First-principles data

[r²SCAN+rVV10] melt-quenched amorphous Te53As31Se16 (remark: a learned potential made the glass): ρ = 5.300 g/cm^3, Young modulus = 18.709 GPa, mean coordination number = 2.433, mean bond distance = 2.649 Å, formation energy relative to the pure elements = 0.086 eV per atom
[r²SCAN] L12 HfPt3 in Pm-3m, no. 221: mass density = 19.72 g/cm^3, cohesive energy per atom = 7.00 eV per atom, total DOS at the Fermi energy = 0.048 per eV per atom
[r²SCAN+rVV10] melt-quenched amorphous Si0.6Al0.4O0.98N0.55 (remark: a learned potential made the glass): ρ = 2.828 g/cm^3, Young modulus = 147.565 GPa, cation coordination number (mean) = 4.171, mean bond distance = 1.747 Å, formation energy relative to the pure elements = -2.285 eV per atom
[r²SCAN+rVV10] LaTh2 in P-3m1, no. 164: mass density = 10.36 g/cm^3, cohesive energy per atom = 5.62 eV per atom, total DOS at the Fermi energy = 1.413 per eV per atom
[r²SCAN+rVV10] amorphous As21Ge21S58 (remark: a learned potential made the glass): ρ = 3.06 g/cm^3
[r²SCAN+rVV10] melt-quenched amorphous Zn0.65In0.25Sn0.1O1.225 (remark: a learned potential made the glass): ρ = 6.188 g/cm^3, Young modulus = 103.783 GPa, cation coordination number (mean) = 4.763, mean bond distance = 2.053 Å, formation energy relative to the pure elements = -1.642 eV per atom
[r²SCAN] GaRuO4 in I41md: mass density = 6.30 g/cm^3, E_hull (compound itself excluded from the hull) = 4 meV/atom, cohesive energy per atom = 4.88 eV per atom
[r²SCAN+rVV10] amorphous Hf66Si25Al9 oxide (remark: a learned potential made the glass): ρ = 7.19 g/cm^3